DFT results

hybrid DFT (HSE06) predicts that trigonal As1 Hg1 O3 (P-31m) has a high-frequency relative permittivity of 3.87, a frequency of the lowest Γ-point optical mode of 29 cm⁻¹ and a highest Γ-point phonon frequency including LO–TO splitting of 782 cm⁻¹.
DFT (r2SCAN) gives MnTaN2 (Cmcm) an E_f of -0.91 eV atom⁻¹.
EAM (force field) gives MoCoNiCu (I-4m2) an average volume per atom of 12.3 Å3/atom.
PBE+D3(BJ) predicts that monoclinic S3 Se5 Sn4 (Cm) has an average distance from the Sn site to its 6 nearest neighbors of 2.675 Å.
r2SCAN+rVV10 gives tetragonal AgAlCl4 (silver aluminum chloride) (I-4) an E_f of -1.45 eV atom⁻¹.
DFT (r2SCAN) gives Sr2MnRuO6 (P4/mmm) an E_f of -2.31 eV atom⁻¹.
DFT (r2SCAN) predicts that rhombohedral Na-Li-Sn compound NaLi5Sn4 (R3m) has a calculated band gap of 0.00 eV.
r2SCAN+rVV10 predicts that the (0001) face of rhombohedral TlSc2InSe4 (thallium scandium indium selenide) (R-3m) has a surface ionisation energy of 4.70 eV.